Simulation summary

Crystal, Symmetry, Functional, Result
Au2InO4, I41/a, DFT-PBEsol, volume of the conventional unit cell 343.3 Å³; number of atoms in the cell 28
Ge2SbTe2I3, No. 63, rev-vdW-DF2, cell volume V 1041 Å³; number of atoms in the cell 32; volume per atom 32.53 Å³
Cs2OsO2Br4, No. 12, DFT-r2SCAN, unit-cell volume (Z = 2) 595.4 Å³
Zr6Sn2O, No. 128, DFT-r2SCAN, cell volume (Z = 2) 361.3 Å³
Mg4CdZnS6, No. 10, PBEsol+D3(BJ), unit cell volume 205.8 Å³; number of atoms in the cell 12
C15 CaNi2, No. 227, MACE-MPA-0 (machine-learned potential), unit cell volume (24 atoms) 371.1 Å³
LiVSiO4, No. 63, r2SCAN+U, unit cell volume (28 atoms) 272.2 Å³
HfTaAu, P4/nmm, HSE12, volume of the conventional unit cell (Z = 2) 113.9 Å³
Ti5CrMn6, Immm, MACE-MPA-0 (machine-learned potential), volume of the unit cell (Z = 2) 310.2 Å³
MgFeV(P2O7)2, No. 1, r2SCAN+U, volume of the conventional unit cell 269.0 Å³; number of formula units Z 1
ZnAl3GeN5, No. 20, DFT-r2SCAN, unit-cell volume (Z = 4) 430.4 Å³; volume per atom 10.76 Å³
NaTlCl3, R3, r2SCAN+rVV10, volume of the conventional unit cell (hexagonal axes) 819.3 Å³; number of atoms in the cell 30
cubic barium lead oxide, No. 221, r2SCAN+rVV10, unit cell volume 78.15 Å³; number of formula units Z 1
Pr2Ni2In, P4/mbm, DFT-r2SCAN, volume of the conventional unit cell (Z = 2) 219.3 Å³; volume per atom 21.93 Å³
Mg2CdZnSe2S2, Cm, vdW-DF-C09, unit cell volume (16 atoms) 390.6 Å³
Cd2Zn2TeSe3, No. 5, r2SCAN+rVV10, unit cell volume 425.8 Å³; number of atoms in the cell 16
Er2PrCo2Ge2, No. 57, DFT-PBE, unit cell volume (Z = 4) 557.5 Å³; volume per atom 19.91 Å³
HfTeSe4, P2/m, vdW-DF-cx, cell volume V 156.2 Å³; number of formula units Z 1; volume per atom 26.03 Å³
In2SeBr4, No. 139, SCAN+rVV10, volume of the unit cell (14 atoms) 467.6 Å³; volume per atom 33.40 Å³
Ga2Ti2O7, No. 14, DFT-r2SCAN, conventional cell volume (Z = 2) 275.9 Å³; volume per atom 12.54 Å³
Ta2AsS10, No. 18, r2SCAN+D4, cell volume (52 atoms) 1348 Å³
SrTlClBr2, No. 11, DFT-PBEsol, conventional cell volume 335.6 Å³; number of formula units Z 2
TaIrAl2, No. 123, DFT-r2SCAN, unit-cell volume 59.88 Å³; number of formula units Z 1; volume per atom 14.97 Å³
V4Mn5, No. 139, PET-OMat-S (machine-learned potential), unit cell volume (Z = 2) 212.1 Å³; volume per atom 11.79 Å³